ZnCdCuTe3 (P-3m1, no. 164) by PBEsol → cell volume (Z = 2) 332.5 Å³
Ca3BaSr2N2Sb2 (Fmmm, no. 69) by LDA → cell volume 989.2 Å³, number of formula units Z 4, volume per atom 24.73 Å³
VHf2S2Se3Te (Cm, no. 8) by HSE06+D3(BJ) → cell volume (18 atoms) 394.0 Å³
MoNb2TaS8 (P-6m2, no. 187) by GFN1-xTB (tight binding) (remark: doubtful: it relaxed to a cell whose proportions differ from the given one's by over 8%) → cell volume (Z = 1) 201.7 Å³
Al6AsN5 (P31m, no. 157) by LDA → cell volume 140.2 Å³, number of atoms in the cell 12
Ca2LaAlN (P4/mmm) by PBEsol → cell volume (5 atoms) 118.1 Å³
In2TeSe4 (C2/m, no. 12) by r²SCAN+rVV10 → cell volume (14 atoms) 401.4 Å³
AlCo6La12 (Im-3, no. 204) by r2SCAN → cell volume 1048 Å³, number of atoms in the cell 38, volume per atom 27.59 Å³
ZnIrCsH6 (P312, no. 149) by r2SCAN → cell volume 121.6 Å³, number of atoms in the cell 9, volume per atom 13.51 Å³
magnesium metaborate (MgB2O4) (R-3, no. 148) by r2SCAN → cell volume (hexagonal axes) 1052 Å³, number of atoms in the cell 126
Pb2BO3I (P321, no. 150) by HSE06+D3 → cell volume 152.6 Å³, number of atoms in the cell 7, volume per atom 21.80 Å³
CFC-13 (CClF3) (Cmc21, no. 36) by MACE-MPA-0+D3(BJ) (machine-learned potential) (remark: doubtful: it relaxed to a cell whose proportions differ from the given one's by over 8%) → cell volume 334.5 Å³, number of atoms in the cell 20, volume per atom 16.72 Å³
Y4As3N (Pm-3m, no. 221) by r2SCAN → cell volume (8 atoms) 179.6 Å³, volume per atom 22.44 Å³
RbK2P (Pm-3m) by SevenNet-l3i5 (machine-learned potential) → cell volume 647.6 Å³, number of atoms in the cell 16, volume per atom 40.47 Å³
CaCuZn2Sn (Fmm2) by N12 (remark: doubtful: it relaxed to a cell whose proportions differ from the given one's by over 8%) → cell volume (Z = 4) 387.8 Å³, volume per atom 19.39 Å³
CuRh2Ta (P4/mmm, no. 123) by PET-OMat-S (machine-learned potential) → cell volume (Z = 1) 57.37 Å³
NaCdPO4 (I-4) by MACE-MPA-0 (machine-learned potential) → cell volume (Z = 2) 225.1 Å³
Ga3AsSb2 (Imm2) by LDA → cell volume 310.2 Å³, number of formula units Z 2
CsCl-type cesium iodide by MS2 → cell volume (Z = 1) 98.16 Å³, volume per atom 49.08 Å³
K2BrClF2 (Fmm2, no. 42) by PET-MAD-S 1.6 (machine-learned potential) → cell volume (Z = 4) 552.2 Å³, volume per atom 23.01 Å³
zinc blende boron antimonide by HSEsol → cell volume (Z = 4) 140.3 Å³
Hf4AlN3 (P63/mmc, no. 194) by r2SCAN → cell volume 217.8 Å³, number of atoms in the cell 16
Bi2NiMn6 (P-62m, no. 189) by HSE03 → cell volume 180.2 Å³, number of formula units Z 1, volume per atom 20.02 Å³
SrRbBr3 (R3c, no. 161) by r2SCAN → cell volume (hexagonal axes) 1211 Å³, number of formula units Z 6, volume per atom 40.37 Å³